Computed values

Within r2SCAN meta-GGA, Rh6WMg (P4/mmm) is found to have an ε2^inter(0.5 eV) of 70, an ε2^inter(0.75 eV) of 59, an ε2^inter(1 eV) of 56, an ε2^inter(1.25 eV) of 55, an ε2^inter(1.5 eV) of 52 and an ε2^inter(2 eV) of 42.
In2Mo15Se19 (R-3c) was studied in r2SCAN meta-GGA, where its ε2^inter(0.5 eV) equals 24, its ε2^inter(0.75 eV) equals 12, its ε2^inter(1 eV) equals 5.4, its ε2^inter(1.25 eV) equals 5.1, its ε2^inter(1.5 eV) equals 5.8 and its ε2^inter(2 eV) equals 8.7.
Within r2SCAN meta-GGA, GaPd3La2As4 (P-4m2) is found to have an ε2^inter(0.5 eV) of 73, an ε2^inter(0.75 eV) of 42, an ε2^inter(1 eV) of 24, an ε2^inter(1.25 eV) of 18, an ε2^inter(1.5 eV) of 20 and an ε2^inter(2 eV) of 17.
Pt2MgB (P6222) was studied in r2SCAN meta-GGA, where its ε2^inter(3 eV) equals 11 and its ε2^inter(5 eV) equals 7.0.
Within r2SCAN meta-GGA, IrCo2MgC (P4/mmm) is found to have an ε2^inter(3 eV) of 11 and an ε2^inter(5 eV) of 8.1.
ReBe2 (P63/mmc) was studied in r2SCAN meta-GGA, where its ε2^inter(3 eV) equals 20 and its ε2^inter(5 eV) equals 13.
Au2Y (Cmcm) was studied in r2SCAN meta-GGA, where its ε2^inter(0.5 eV) equals 65, its ε2^inter(0.75 eV) equals 54, its ε2^inter(1 eV) equals 43, its ε2^inter(1.25 eV) equals 36, its ε2^inter(1.5 eV) equals 26 and its ε2^inter(2 eV) equals 10.
Within r2SCAN meta-GGA, Ru2Ba3O7 (I4/mmm) is found to have an ε2^inter(0.5 eV) of 3.2, an ε2^inter(0.75 eV) of 8.5, an ε2^inter(1 eV) of 12, an ε2^inter(1.25 eV) of 1.3, an ε2^inter(1.5 eV) of 0.23 and an ε2^inter(2 eV) of 0.38.
Within r2SCAN meta-GGA, InCu2F8 (I422) is found to have an ε2^inter(3 eV) of 0.60 and an ε2^inter(5 eV) of 1.9.
NiZr5 (P4/mmm) was studied in r2SCAN meta-GGA, where its ε2^inter(0.5 eV) equals 120, its ε2^inter(0.75 eV) equals 78, its ε2^inter(1 eV) equals 56, its ε2^inter(1.25 eV) equals 36, its ε2^inter(1.5 eV) equals 28 and its ε2^inter(2 eV) equals 19.
Ni6Ca2P3 (P-62m) was studied in r2SCAN meta-GGA, where its ε2^inter(3 eV) equals 6.8 and its ε2^inter(5 eV) equals 5.8.
Pt2Sc3Y (Pmc21) was studied in r2SCAN meta-GGA, where its ε2^inter(3 eV) equals 8.6 and its ε2^inter(5 eV) equals 11.